DFT results

Ga2(SeO4)3 (gallium selenate) (space group R-3, no. 148) / r2SCAN meta-GGA / electron–LO-phonon coupling constant α_e 2.32 / e⁻ polaron binding energy 136 meV / conduction-band polaron mass 0.82 m₀ / Frohlich coupling strength for holes 9.98 / mean polar LO phonon energy 57 meV
C12H12Dy2N2O16 (space group P-1, no. 2), (101) facet, outermost layer a half layer of H, subsurface O, from the bulk band edges / HSE06 hybrid DFT (remark: 4f levels left out) / surface EA 2.90 eV
La2Ni5B4 (space group C2/m, no. 12) / r2SCAN meta-GGA / colour parameter L* 75 / a* 2 / CIELAB b* 1 / colour coordinate C* (CIELAB) 2
Cr2Os3Ir3 (space group Pm) / r2SCAN meta-GGA / total magnetic moment per atom 0.00 μB/atom